First-principles data

formula  space group  system  theory  remark  result
HgIn2GeAs4  I-42m, No. 121  -  r2SCAN  -  volume 26.9 Å³ per atom
Rb3Pb2Br2Cl5  I4/mmm, No. 139  -  r2SCAN+rVV10  -  nearest neighbours (Pb–Cl) 2.80 Å; nearest neighbours (Pb–Br) 2.94 Å; nearest neighbours (Rb–Br) 3.34 Å; nearest neighbours (Rb–Cl) 3.61 Å
Ca5Bi3O  I4/mcm, No. 140  -  r2SCAN+rVV10  -  elastic constant (C11) 78.0 GPa; elastic constant (C12) 19.3 GPa; elastic constant (C13) 27.3 GPa; elastic constant (C33) 72.8 GPa; elastic constant (C44) 36.4 GPa; elastic constant (C66) 4.1 GPa
Tb5S7  C2/m, No. 12  -  r2SCAN  -  resistivity times mean free path along worst axis 285 ×10⁻¹⁶ Ω m²
NaIn(AsO4)F  C2/c, No. 15  -  HSE06  -  calculated band gap 4.70 eV
ScTiP2  I4_1/amd, No. 141  -  PBEsol  -  volume 16.4 Å³ per atom
Ca4MgSe5  R-3m  -  r2SCAN+rVV10  -  rms displacement along one axis at 0 K (Ca) 0.051 Å; rms displacement along one axis at 0 K (Mg) 0.065 Å; rms displacement along one axis at 0 K (Se) 0.043 Å
CaLaNiIr  Amm2, No. 38  -  r2SCAN  -  states at Fermi level with spin-orbit coupling 0.43 per eV per atom; cohesive energy with spin-orbit coupling 4.64 eV/atom
Zn2OS  I-42d, No. 122  -  r2SCAN+rVV10  -  electron effective mass 0.18 electron masses
HgPoCl  C2/m  -  r2SCAN+rVV10 shifted to the HSE06 gap  -  calculated onset above band gap 0.22 eV; direct absorption at 589 nm 12 per μm; efficiency of an ideal solar cell 0.5 μm thick by direct absorption 17.9 %
C15H10O2  P-1, No. 2  -  GW (G0W0@r2SCAN)  -  calculated smallest direct gap 3.591 eV
SrPdSb  P6_3/mmc, No. 194  (11-20)-oriented surface, 11.2 Å film  HISS  -  work function 4.16 eV
Sn4P3  R-3m, No. 166  -  PBEsol + SOC  -  phonon energy below which half of the resistivity at 77 K lies 12 meV
Tl3CaIn3I8  R-3m, No. 166  -  r2SCAN+rVV10  -  energy above hull 49 meV/atom; cohesive energy 2.75 eV/atom; density 5.12 g/cm³; formation energy with spin-orbit coupling -0.780 eV/atom
Rh3Zn2Sb  P-3m1, No. 164  -1.6% uniaxial strain along [11-20]  r2SCAN  -  calculated band gap 0.00 eV
CaPd3ZnAl  P2/m, No. 10  on the lattice of CaNi3ZnAl  PBEsol  -  lowest optical phonon at the zone centre (negative if imaginary) 41.48 cm⁻¹
amorphous Al2O3-SiO2-Y2O3 (molar ratio 45.6:40:14.4)  -  -  a learned potential  -  density 3.223 g/cm³; number density 79.108 atoms/nm³; mean coordination of the cations 4.671
wurtzite GaN  -  complex of Ca incorporated on the Ga sublattice and Be incorporated on the Ga sublattice  HSE06  the host may rearrange around Be_Ga–Ca_Ga(+1); shallow levels aren't counted  highest stable charge 1 e
Pb0.5Sr0.5SnO3/BaGe0.75Hf0.25O3 heterojunction, strained to KTaO3 (001)  -  -  a dielectric-dependent hybrid + SOC  this method failed a lab check: barrier for electrons  electron barrier from the first layer into the second -0.456 eV
Ti8Fe6IrPt  I4/mmm  -3% biaxial strain in the (110) plane  HSE06  -  density of states within about 0.4 eV of the Fermi level 0.415 states/eV per atom; energy relative to the unstrained cell 28.61 meV/atom; mean in-plane stress, positive in tension -10.56 GPa
Ag7Te2S2  C2/m  -  r2SCAN  -  electrons per atom (filled shells, S 3p) 4.9; band centre from the Fermi level (filled shells, S 3p) -3.15 eV
ScOI  C2/m  -3% biaxial strain in the (100) plane, other dimensions held  rVV10  doubtful: two programs disagree under rVV10  energy relative to the unstrained cell 21.47 meV/atom
Cu2NiBr8  P-1, No. 2  -  HSE06  -  calculated least direct gap 1.68 eV
Rb2RuBr2F4  P-1, No. 2  -  r2SCAN  -  electrons per atom (filled shells, F 2p) 5.6; band centre from the valence band top (filled shells, F 2p) -4.63 eV